Q: What does r2SCAN+rVV10 give for amorphous Hf80Lu20 oxynitride with 50% N (remark: a learned potential made the glass; this method failed its lab check; its conductivities tend to be low)?
A: The 600 K thermal conductivity by the Allen-Feldman (AF) method is 0.908 W m-1 K-1.

Task: estimate the r2SCAN+rVV10 result for amorphous In68Zn32 oxide (remark: a learned potential made the glass; this method failed its lab check; its conductivities tend to be low).
Answer: 100 K thermal conductivity by the Allen-Feldman (AF) method 0.468 W m-1 K-1, 150 K thermal conductivity by the Allen-Feldman (AF) method 0.610 W m-1 K-1, 200 K thermal conductivity by the Allen-Feldman (AF) method 0.705 W m-1 K-1, 250 K thermal conductivity by the Allen-Feldman (AF) method 0.770 W m-1 K-1, 400 K thermal conductivity by the Allen-Feldman (AF) method 0.865 W m-1 K-1 and 500 K thermal conductivity by the Allen-Feldman (AF) method 0.892 W m-1 K-1

Q: What does r2SCAN+rVV10 give for non-crystalline barium aluminum hafnium oxide (Ba<sub>0.4</sub>Al<sub>0.35</sub>Hf<sub>0.25</sub>O<sub>1.425</sub>) (remark: a learned potential made the glass; this method failed its lab check; its conductivities tend to be low)?
A: The 600 K thermal conductivity by the Allen-Feldman (AF) method is 0.613 W m-1 K-1.

Q: What does r2SCAN+rVV10 give for amorphous Ta38Nb30Zr22Y10 oxide (remark: a learned potential made the glass; this method failed its lab check; its conductivities tend to be low)?
A: The 600 K thermal conductivity by the Allen-Feldman (AF) method is 0.886 W m-1 K-1.

Task: estimate the r2SCAN+rVV10 result for amorphous Al78Si22 oxide (remark: a learned potential made the glass; this method failed its lab check; its conductivities tend to be low).
Answer: 600 K thermal conductivity by the Allen-Feldman (AF) method 1.68 W m-1 K-1

Q: What does r2SCAN+rVV10 give for non-crystalline Zr-Ba-O (cation ratio Zr:Ba = 86:14) (remark: a learned potential made the glass; this method failed its lab check; its conductivities tend to be low)?
A: The 100 K thermal conductivity by the Allen-Feldman (AF) method is 0.421 W m-1 K-1, the 150 K thermal conductivity by the Allen-Feldman (AF) method is 0.590 W m-1 K-1, the 200 K thermal conductivity by the Allen-Feldman (AF) method is 0.711 W m-1 K-1, the 250 K thermal conductivity by the Allen-Feldman (AF) method is 0.794 W m-1 K-1, the 400 K thermal conductivity by the Allen-Feldman (AF) method is 0.922 W m-1 K-1 and the 500 K thermal conductivity by the Allen-Feldman (AF) method is 0.960 W m-1 K-1.

Q: What does r2SCAN+rVV10 give for non-crystalline SiAlZrON (26.8 at.% Si, 6.1 at.% Al, 5.4 at.% Zr, 38.3 at.% O and 23.5 at.% N) (remark: a learned potential made the glass; this method failed its lab check; its conductivities tend to be low)?
A: The 100 K thermal conductivity by the Allen-Feldman (AF) method is 0.419 W m-1 K-1, the 150 K thermal conductivity by the Allen-Feldman (AF) method is 0.622 W m-1 K-1, the 200 K thermal conductivity by the Allen-Feldman (AF) method is 0.773 W m-1 K-1, the 250 K thermal conductivity by the Allen-Feldman (AF) method is 0.886 W m-1 K-1, the 400 K thermal conductivity by the Allen-Feldman (AF) method is 1.09 W m-1 K-1 and the 500 K thermal conductivity by the Allen-Feldman (AF) method is 1.16 W m-1 K-1.

Task: estimate the r2SCAN+rVV10 result for non-crystalline ITO (In:Sn = 73:27) (remark: a learned potential made the glass; this method failed its lab check; its conductivities tend to be low).
Answer: 100 K thermal conductivity by the Allen-Feldman (AF) method 0.442 W m-1 K-1, 150 K thermal conductivity by the Allen-Feldman (AF) method 0.581 W m-1 K-1, 200 K thermal conductivity by the Allen-Feldman (AF) method 0.678 W m-1 K-1, 250 K thermal conductivity by the Allen-Feldman (AF) method 0.744 W m-1 K-1, 400 K thermal conductivity by the Allen-Feldman (AF) method 0.846 W m-1 K-1 and 500 K thermal conductivity by the Allen-Feldman (AF) method 0.876 W m-1 K-1

Q: What does r2SCAN+rVV10 give for amorphous Hf37Al33Sc30 oxide (remark: a learned potential made the glass; this method failed its lab check; its conductivities tend to be low)?
A: The 100 K thermal conductivity by the Allen-Feldman (AF) method is 0.407 W m-1 K-1, the 150 K thermal conductivity by the Allen-Feldman (AF) method is 0.604 W m-1 K-1, the 200 K thermal conductivity by the Allen-Feldman (AF) method is 0.756 W m-1 K-1, the 250 K thermal conductivity by the Allen-Feldman (AF) method is 0.868 W m-1 K-1, the 400 K thermal conductivity by the Allen-Feldman (AF) method is 1.05 W m-1 K-1 and the 500 K thermal conductivity by the Allen-Feldman (AF) method is 1.11 W m-1 K-1.

Q: What does r2SCAN+rVV10 give for non-crystalline S-Sb (16 at.% Sb, balance S) (remark: a learned potential made the glass; this method failed its lab check; its conductivities tend to be low)?
A: The 100 K thermal conductivity by the Allen-Feldman (AF) method is 0.133 W m-1 K-1, the 150 K thermal conductivity by the Allen-Feldman (AF) method is 0.143 W m-1 K-1, the 200 K thermal conductivity by the Allen-Feldman (AF) method is 0.147 W m-1 K-1, the 250 K thermal conductivity by the Allen-Feldman (AF) method is 0.149 W m-1 K-1, the 400 K thermal conductivity by the Allen-Feldman (AF) method is 0.152 W m-1 K-1 and the 500 K thermal conductivity by the Allen-Feldman (AF) method is 0.152 W m-1 K-1.

Q: What does r2SCAN+rVV10 give for non-crystalline Hf-Sc-O (cation ratio Hf:Sc = 82:18) (remark: a learned potential made the glass; this method failed its lab check; its conductivities tend to be low)?
A: The 100 K thermal conductivity by the Allen-Feldman (AF) method is 0.409 W m-1 K-1, the 150 K thermal conductivity by the Allen-Feldman (AF) method is 0.568 W m-1 K-1, the 200 K thermal conductivity by the Allen-Feldman (AF) method is 0.689 W m-1 K-1, the 250 K thermal conductivity by the Allen-Feldman (AF) method is 0.777 W m-1 K-1, the 400 K thermal conductivity by the Allen-Feldman (AF) method is 0.919 W m-1 K-1 and the 500 K thermal conductivity by the Allen-Feldman (AF) method is 0.963 W m-1 K-1.